Ba2TeSe5 [Cm], (001) surface, ending in Te over BaSe2, from the bulk band edges
functional: HSE06 hybrid DFT
surface ionization energy: 4.6 eV

MnPdPtZn [#119]
functional: r2SCAN+SOC
magnetic anisotropy constant: 2.47 MJ/m³
magnetic anisotropy energy: 0.89 meV per magnetic atom

Mo3Ni [#223]
functional: DFT-LDA
lowest optical phonon at the zone centre (negative if imaginary): 110.2 cm⁻¹

LaHfNbO6 [P-31c], +0.5% biaxial strain in the (0001) plane
functional: DFT-LDA
calculated band gap: 3.8 eV

Hf2AuAl2 [C2/m]
functional: r2SCAN meta-GGA
reflectance (450 nm): 43 %
reflectance (550 nm): 50 %
reflectance (633 nm): 53 %
reflectance (650 nm): 53 %

SrCaMgSbAs [#36]
functional: r2SCAN+rVV10
rms displacement along one axis at 298 K (Sr): 0.115 Å
rms displacement along one axis at 298 K (Ca): 0.107 Å
rms displacement along one axis at 298 K (Mg): 0.104 Å
rms displacement along one axis at 298 K (Sb): 0.094 Å
rms displacement along one axis at 298 K (As): 0.105 Å

Y2AuSi2 [#127]
functional: r2SCAN meta-GGA
interband ε2 (0.5 eV): 19
interband ε2 (0.75 eV): 22
interband ε2 (1 eV): 21
interband ε2 (1.25 eV): 24
interband ε2 (1.5 eV): 18
interband ε2 (2 eV): 17

Cs2HgSiTe4 [I-42m]
functional: r2SCAN+rVV10
shear modulus: 9 GPa
Young's modulus: 24 GPa

GePbSi2C3Sn [#8]
functional: HSE12s
volume: 16 Å³ per atom

Ca3BeN2O [#123], constrained to the Sr3BeN2O lattice
functional: DFT (PBEsol)
lowest optical phonon at the zone centre (negative if imaginary): -52.68 cm⁻¹

Cu2ScGaO4 [#164], Co substitutional on Sc
functional: r2SCAN with HSE06 band edges
unpaired electrons (charge 0): 0.00
unpaired electrons (charge -1): 3

α-sodium metathioantimonite
functional: r2SCAN meta-GGA
nearest neighbours (Sb–S): 2.45 Å
nearest neighbours (Na–S): 2.92 Å

Mg2IrAg [P4/mmm]
functional: r2SCAN meta-GGA
interband ε2 (0.5 eV): 31
interband ε2 (0.75 eV): 20
interband ε2 (1 eV): 17
interband ε2 (1.25 eV): 19
interband ε2 (1.5 eV): 19
interband ε2 (2 eV): 12

TlPuH2Cl8 [#2]
functional: r2SCAN+rVV10
energy above hull: 79 meV/atom
cohesive energy: 3.06 eV/atom
density: 3.73 g/cm³
formation energy with spin-orbit coupling: -1.300 eV/atom

La3Ni8Cu [#160]
functional: r2SCAN meta-GGA
interband ε2 (3 eV): 16
interband ε2 (5 eV): 9.6

bismuth ferrite (11-20) deposited on lithium zinc phosphide (110)
functional: r2SCAN+rVV10
shortest distance across: 1.84 Å

SiC2N4 (110)/copper germanium selenide (010) stack
functional: r2SCAN+rVV10 with HSE06 band edges
valence offset (film less substrate): -2.29 eV
conduction offset (film less substrate): 2.79 eV

Zn2Ga3Sn [#63]
functional: r2SCAN meta-GGA
field gradient Vzz (Zn): -1.27 ×10²¹ V/m²
field gradient's asymmetry (Zn): 0.52
quadrupole coupling size (Zn): 3.74 MHz
highest NQR line (Zn): 1.07 MHz
field gradient Vzz (Sn): -7.86 ×10²¹ V/m²
field gradient's asymmetry (Sn): 0.78

CsCu3Se2 [#12]
functional: r2SCAN+rVV10
shear modulus: 18 GPa
Young's modulus: 48 GPa

W3CrO12 [#8], external pressure of 10 GPa
functional: rev-vdW-DF2
remark: doubtful
hole mass (harmonic mean over directions): 1.570 m_e

magnesium germanium arsenide (100) deposited on AlGaAs2 (001) [zincblende (100)], coincidence cell 3
functional: r2SCAN+rVV10
shortest distance across: 2.44 Å

WMnP [#62]
functional: r2SCAN meta-GGA
field gradient Vzz (W): -12.5 ×10²¹ V/m²
field gradient's asymmetry (W): 0.00
field gradient Vzz (Mn): -2.53 ×10²¹ V/m²
field gradient's asymmetry (Mn): 0.00
quadrupole coupling size (Mn): 20.2 MHz
highest NQR line (Mn): 6.05 MHz

Co5Ga3Sn2 [#63]
functional: r2SCAN meta-GGA
mean Bader basin volume (Co): 12.8 Å³
mean Bader basin volume (Ga): 14.3 Å³
mean Bader basin volume (Sn): 17.9 Å³

BN [F-43m], C on N's site next to a vacancy of B
functional: HSE06 hybrid DFT
remark: C_N–v_B can rearrange into a lower defect
net spin moment (charge 0): 2 μB
net spin moment (charge -1): 1 μB
net spin moment (charge -2): 0 μB

orthorhombic Ba2SiO4 [Pnma], Si vacancy, in the growth that favours it most
functional: r2SCAN with HSE06 band edges
remark: further charges may be stable
formation energy with Fermi level at valence band top (charge -3): 11.63 eV
formation energy with Fermi level at valence band top (charge -4): 14.82 eV

CaW2O6 [C2/m], at 300 K
functional: r2SCAN+U
frequency below which heat is carried (50%): 62 cm-1
frequency below which heat is carried (90%): 225 cm-1

HfNb2Au [#99]
functional: r2SCAN meta-GGA
width of hyperbolic range: 0.00 eV
mean interband ε2 from 800 to 2500 nm: 53

SrPtIn4 [Cmcm]
functional: r2SCAN meta-GGA
states at Fermi level with spin-orbit coupling: 0.32 per eV per atom

Cs2SrYbSb2 [#115]
functional: r2SCAN+rVV10
energy of formation: -1.0 eV per atom

BeCu2SnSeS3 [P1], at 20 GPa
functional: HSE06 hybrid DFT
lattice constant a: 5.065 Å
lattice constant b: 5.122 Å
lattice constant c: 6.116 Å
density: 5.531 g/cm³
mean distance to the nearest neighbour: 2.090 Å
shortest distance from S to its first shell of neighbours: 1.982 Å

Hf2GaN [R3m]
functional: HSE03
density of states within about 0.4 eV of the Fermi level: 0.293 states/eV per atom

MoO(PO4) [#85]
functional: r2SCAN+U+rVV10
mean on site force constant (Mo): 704 N/m
mean on site force constant (P): 974 N/m
mean on site force constant (O): 354 N/m